DFT results

Calculations on monoclinic Tl$_{15}$Sr$_{16}$AuBr$_{32}$Cl$_{16}$ in P2, no. 3 with HSE yield a calculated band gap of 4.25 eV.